Calculated properties

| Crystal | Symmetry | Functional | Remark | Result |
|---|---|---|---|---|
| GaLa2O7Sb | Imma | r²SCAN | - | upper limit of the phonon spectrum 717 cm⁻¹; mean vibrational frequency 328 cm⁻¹; Debye temperature from the mean lattice vibrational frequency 630 K; widest gap in the phonon density of states 0 cm⁻¹; zero-point energy (ZPE) 61.1 meV atom⁻¹; gravimetric heat capacity at constant volume (298 K) 0.374 J/g·K |
| GaN3Sr3 | P63/m | r²SCAN | - | upper limit of the phonon spectrum 615 cm⁻¹; highest LO phonon frequency at Γ 615 cm⁻¹; mean vibrational frequency 257 cm⁻¹; Debye temperature from the mean lattice vibrational frequency 494 K; widest gap in the phonon density of states 90 cm⁻¹; zero-point energy (ZPE) 47.9 meV atom⁻¹ |
| Li4As2O7 | P-1 | r²SCAN | - | upper limit of the phonon spectrum 956 cm⁻¹; highest LO phonon frequency at Γ 956 cm⁻¹; mean vibrational frequency 431 cm⁻¹; Debye temperature from the mean lattice vibrational frequency 827 K; widest gap in the phonon density of states 149 cm⁻¹; zero-point energy (ZPE) 80.2 meV atom⁻¹ |
| CdCrO4 | Cmcm | r²SCAN | - | upper limit of the phonon spectrum 1017 cm⁻¹; highest LO phonon frequency at Γ 1017 cm⁻¹; mean vibrational frequency 386 cm⁻¹; Debye temperature from the mean lattice vibrational frequency 740 K; widest gap in the phonon density of states 326 cm⁻¹; zero-point energy (ZPE) 71.7 meV atom⁻¹ |
| Ba2LiN4Re | P21/m | r²SCAN | - | upper limit of the phonon spectrum 980 cm⁻¹; highest LO phonon frequency at Γ 979 cm⁻¹; mean vibrational frequency 341 cm⁻¹; Debye temperature from the mean lattice vibrational frequency 655 K; widest gap in the phonon density of states 207 cm⁻¹; zero-point energy (ZPE) 63.5 meV atom⁻¹ |
| Ba(OCN)I | Pnma | r²SCAN | - | upper limit of the phonon spectrum 2288 cm⁻¹; highest LO phonon frequency at Γ 2288 cm⁻¹; mean vibrational frequency 404 cm⁻¹; Debye temperature from the mean lattice vibrational frequency 775 K; widest gap in the phonon density of states 919 cm⁻¹; zero-point energy (ZPE) 75.1 meV atom⁻¹ |
| Ag3SSe3Ta | R3m | r2SCAN+rVV10 | - | upper limit of the phonon spectrum 388 cm⁻¹; highest LO phonon frequency at Γ 388 cm⁻¹; mean vibrational frequency 145 cm⁻¹; Debye temperature from the mean lattice vibrational frequency 279 K; widest gap in the phonon density of states 115 cm⁻¹; zero-point energy (ZPE) 27.0 meV atom⁻¹ |
| Ba2Cu2S5Zr | C2/m | r²SCAN | - | upper limit of the phonon spectrum 335 cm⁻¹; highest LO phonon frequency at Γ 334 cm⁻¹; mean vibrational frequency 172 cm⁻¹; Debye temperature from the mean lattice vibrational frequency 331 K; widest gap in the phonon density of states 10 cm⁻¹; zero-point energy (ZPE) 32.0 meV atom⁻¹ |
| Se4V | C2/c | r2SCAN+rVV10 | may be too low, without LO-TO splitting | upper limit of the phonon spectrum 343 cm⁻¹ |
| F7K2RbZn2 | I4/mmm | r²SCAN | - | upper limit of the phonon spectrum 500 cm⁻¹; highest LO phonon frequency at Γ 459 cm⁻¹; mean vibrational frequency 205 cm⁻¹; Debye temperature from the mean lattice vibrational frequency 393 K; widest gap in the phonon density of states 0 cm⁻¹; zero-point energy (ZPE) 38.1 meV atom⁻¹ |
| Ba4SrS5 | Immm | r2SCAN+rVV10 | - | upper limit of the phonon spectrum 267 cm⁻¹; highest LO phonon frequency at Γ 267 cm⁻¹; mean vibrational frequency 138 cm⁻¹; Debye temperature from the mean lattice vibrational frequency 265 K; widest gap in the phonon density of states 6 cm⁻¹; zero-point energy (ZPE) 25.7 meV atom⁻¹ |
| TaW7 | Im-3m | r²SCAN | - | upper limit of the phonon spectrum 228 cm⁻¹; mean vibrational frequency 165 cm⁻¹; Debye temperature from the mean lattice vibrational frequency 316 K; widest gap in the phonon density of states 0 cm⁻¹; zero-point energy (ZPE) 30.7 meV atom⁻¹; gravimetric heat capacity at constant volume (298 K) 0.129 J/g·K |
| AsF5 | P63/mmc | r2SCAN+rVV10 | - | upper limit of the phonon spectrum 832 cm⁻¹; highest LO phonon frequency at Γ 831 cm⁻¹; mean vibrational frequency 342 cm⁻¹; Debye temperature from the mean lattice vibrational frequency 656 K; widest gap in the phonon density of states 209 cm⁻¹; zero-point energy (ZPE) 63.6 meV atom⁻¹ |
| NiO5Ti2 | C2/c | r2SCAN+U | - | upper limit of the phonon spectrum 868 cm⁻¹; highest LO phonon frequency at Γ 861 cm⁻¹; mean vibrational frequency 384 cm⁻¹; Debye temperature from the mean lattice vibrational frequency 737 K; widest gap in the phonon density of states 0 cm⁻¹; zero-point energy (ZPE) 71.5 meV atom⁻¹ |
| Cu2HgS3SeSn | Cm | r²SCAN | may be too low, without LO-TO splitting | upper limit of the phonon spectrum 339 cm⁻¹ |
| Ca3Al3N5 | P-1 | r²SCAN | - | upper limit of the phonon spectrum 872 cm⁻¹; highest LO phonon frequency at Γ 872 cm⁻¹; mean vibrational frequency 408 cm⁻¹; Debye temperature from the mean lattice vibrational frequency 782 K; widest gap in the phonon density of states 0 cm⁻¹; zero-point energy (ZPE) 75.9 meV atom⁻¹ |
| ClO12Sr5V3 | P63/m | r²SCAN | - | upper limit of the phonon spectrum 913 cm⁻¹; highest LO phonon frequency at Γ 913 cm⁻¹; mean vibrational frequency 336 cm⁻¹; Debye temperature from the mean lattice vibrational frequency 644 K; widest gap in the phonon density of states 357 cm⁻¹; zero-point energy (ZPE) 62.5 meV atom⁻¹ |
| PtSe2 | R-3m | r2SCAN+rVV10 | may be too low, without LO-TO splitting | upper limit of the phonon spectrum 235 cm⁻¹ |
| AsCuSe | Pbcn | r²SCAN | may be too low, without LO-TO splitting | upper limit of the phonon spectrum 280 cm⁻¹ |
| Sc4N2Se3 | C2/m | r²SCAN | - | upper limit of the phonon spectrum 776 cm⁻¹; highest LO phonon frequency at Γ 776 cm⁻¹; mean vibrational frequency 262 cm⁻¹; Debye temperature from the mean lattice vibrational frequency 502 K; widest gap in the phonon density of states 76 cm⁻¹; zero-point energy (ZPE) 48.7 meV atom⁻¹ |
| AuKNa2O2 | Pnnm | r²SCAN | - | upper limit of the phonon spectrum 637 cm⁻¹; highest LO phonon frequency at Γ 637 cm⁻¹; mean vibrational frequency 223 cm⁻¹; Debye temperature from the mean lattice vibrational frequency 428 K; widest gap in the phonon density of states 152 cm⁻¹; zero-point energy (ZPE) 41.5 meV atom⁻¹ |
| KNaS | Pnma | r²SCAN | - | upper limit of the phonon spectrum 278 cm⁻¹; highest LO phonon frequency at Γ 278 cm⁻¹; mean vibrational frequency 151 cm⁻¹; Debye temperature from the mean lattice vibrational frequency 289 K; widest gap in the phonon density of states 0 cm⁻¹; zero-point energy (ZPE) 28.1 meV atom⁻¹ |
| AgCdGaTe3 | Cm | r2SCAN+rVV10 | may be too low, without LO-TO splitting | upper limit of the phonon spectrum 231 cm⁻¹ |
| CoO6PdY2 | P21/c | r2SCAN+U | - | upper limit of the phonon spectrum 630 cm⁻¹; highest LO phonon frequency at Γ 621 cm⁻¹; mean vibrational frequency 336 cm⁻¹; Debye temperature from the mean lattice vibrational frequency 645 K; widest gap in the phonon density of states 0 cm⁻¹; zero-point energy (ZPE) 62.6 meV atom⁻¹ |
| B2CrO6Y | R-3 | r2SCAN+U | - | upper limit of the phonon spectrum 1366 cm⁻¹; highest LO phonon frequency at Γ 1366 cm⁻¹; mean vibrational frequency 539 cm⁻¹; Debye temperature from the mean lattice vibrational frequency 1035 K; widest gap in the phonon density of states 268 cm⁻¹; zero-point energy (ZPE) 100.3 meV atom⁻¹ |
| LiNbO3-type LiO3Os | R3c | r²SCAN | - | upper limit of the phonon spectrum 778 cm⁻¹; mean vibrational frequency 387 cm⁻¹; Debye temperature from the mean lattice vibrational frequency 742 K; widest gap in the phonon density of states 75 cm⁻¹; zero-point energy (ZPE) 72.0 meV atom⁻¹; gravimetric heat capacity at constant volume (298 K) 0.376 J/g·K |
| CSZr2 MAX phase | - | r²SCAN | - | upper limit of the phonon spectrum 571 cm⁻¹; mean vibrational frequency 303 cm⁻¹; Debye temperature from the mean lattice vibrational frequency 580 K; widest gap in the phonon density of states 161 cm⁻¹; zero-point energy (ZPE) 56.3 meV atom⁻¹; gravimetric heat capacity at constant volume (298 K) 0.363 J/g·K |
| Ba3Bi2O9Te | P-3c1 | r²SCAN | - | upper limit of the phonon spectrum 667 cm⁻¹; highest LO phonon frequency at Γ 667 cm⁻¹ |
| O7Tm2V2 pyrochlore | - | r2SCAN+U | - | upper limit of the phonon spectrum 788 cm⁻¹; mean vibrational frequency 337 cm⁻¹; Debye temperature from the mean lattice vibrational frequency 646 K; widest gap in the phonon density of states 62 cm⁻¹; zero-point energy (ZPE) 62.6 meV atom⁻¹; gravimetric heat capacity at constant volume (298 K) 0.389 J/g·K |
| CrDyO6Te | P-31c | r2SCAN+U | - | upper limit of the phonon spectrum 746 cm⁻¹; mean vibrational frequency 395 cm⁻¹; Debye temperature from the mean lattice vibrational frequency 758 K; widest gap in the phonon density of states 66 cm⁻¹; zero-point energy (ZPE) 73.5 meV atom⁻¹; gravimetric heat capacity at constant volume (298 K) 0.372 J/g·K |